Computed values

orthorhombic CoCaP (No. 62) by r2SCAN → unit cell volume 219.0 Å³, number of atoms in the cell 12, volume per atom 18.25 Å³
LaPt2Zn2 (P4/mmm) by MACE-MPA-0 (machine-learned potential) → unit cell volume 99.70 Å³, number of formula units Z 1
rhombohedral Li6TeO6 (No. 148) by PBEsol → unit cell volume (hexagonal axes) 343.7 Å³, number of atoms in the cell 39
orthorhombic Ni4CoMn (No. 25) by MACE-MPA-0 (machine-learned potential) → unit cell volume (6 atoms) 67.61 Å³, volume per atom 11.27 Å³
high-pressure orthorhombic FeP4 by LAK → unit cell volume 291.2 Å³, number of atoms in the cell 20, volume per atom 14.56 Å³
orthorhombic PdRb2F2Br2 (No. 25) by optB88-vdW → unit cell volume 191.2 Å³, number of atoms in the cell 7
tetragonal HgCu2SiS4 (No. 121) by r2SCAN → unit cell volume 307.3 Å³, number of atoms in the cell 16
tetragonal Zn2NiCoZr2Sc2 (No. 107) by PET-OMat-S (machine-learned potential) → unit cell volume (16 atoms) 277.4 Å³
CaYZn2Ge2 (P-3m1) by HSEsol → unit cell volume 123.1 Å³, number of formula units Z 1
trigonal MoHfSi2C4 (No. 156) by mBEEF → unit cell volume 97.86 Å³, number of formula units Z 1, volume per atom 12.23 Å³
TiTa3NbC4 (Cm) by PET-OMat-S (machine-learned potential) → unit cell volume 220.8 Å³, number of formula units Z 2, volume per atom 12.27 Å³
tetragonal Fe2MgAs2 (No. 137) by r2SCAN → unit cell volume (10 atoms) 199.2 Å³
rhombohedral TaLi2SbO6 (No. 146) by LDA → unit cell volume (hexagonal axes, Z = 3) 304.6 Å³
monoclinic Sn2Pb3Se2S3 (No. 12) by LDA → unit cell volume (20 atoms) 498.7 Å³, volume per atom 24.93 Å³
orthorhombic CdMgSSe (No. 26) by r2SCAN+D4 → unit cell volume 203.5 Å³, number of formula units Z 2
cubic perovskite TiCaO3 by PBEsol → unit cell volume (5 atoms) 56.82 Å³
monoclinic Ti9Mg3O20 (No. 8) by r2SCAN → unit cell volume (64 atoms) 730.2 Å³
monoclinic VMo2WO8 (No. 10) by PBEsol → unit cell volume 126.6 Å³, number of formula units Z 1
monoclinic Ti2TeS3 (No. 6) by r2SCAN+rVV10 → unit cell volume 130.4 Å³, number of formula units Z 1
triclinic CdCsI3 (No. 2) by HSE06 → unit cell volume 577.7 Å³, number of atoms in the cell 10
orthorhombic Nd2Li2Si3 (No. 63) by PBE → unit cell volume (Z = 4) 556.1 Å³
triclinic RuCa4N4 (No. 2) by SevenNet-0 (machine-learned potential) → unit cell volume 285.8 Å³, number of formula units Z 2
trigonal GeSi2C2Sn (No. 156) by PBEsol → unit cell volume (6 atoms) 92.08 Å³
Pb3CdSe2Te2 (R3m) by GFN1-xTB (tight binding) → unit cell volume (hexagonal axes, 24 atoms) 663.4 Å³